Calculated properties

With r2SCAN meta-GGA, we obtain for the (2 1 0) surface of Mn<sub>2</sub>CoAl (P4<sub>2</sub>/mnm) a surface energy of 2.0 J/m2.

With r2SCAN meta-GGA, we obtain for the (1 1 2) surface of Al<sub>2</sub>BiP (I-42d) a surface energy of 0.8 J/m2.

Calculations on the (51-1) surface of Fe8Al2Si (C2/m) with r2SCAN meta-GGA yield a surface energy of 2.1 J/m2.

Calculations on the (0 1 1) surface of Sr<sub>3</sub>Ga<sub>2</sub>O<sub>6</sub> (P2<sub>1</sub>/c) with r2SCAN meta-GGA (remark: perhaps lowered by a distortion) yield a surface energy of 0.8 J/m2.

Calculations on the (1 1 2) surface of LaTh<sub>2</sub>NbO<sub>8</sub> (I-42m) with r2SCAN meta-GGA yield a surface energy of 1.0 J/m2.

Calculations on the (10-13) surface of Mn<sub>2</sub>V<sub>3</sub>O<sub>8</sub> (P6<sub>3</sub>mc) with r2SCAN meta-GGA (remark: may be polar) yield a surface energy of 1.1 J/m2.

Calculations on the (111) surface of Ti4Mn3Pt (Pmmm) with r2SCAN meta-GGA yield a surface energy of 2.0 J/m2.

Calculations on the (1 0 0) surface of ScAg<sub>12</sub> (Im-3) with r2SCAN meta-GGA yield a surface energy of 1.0 J/m2.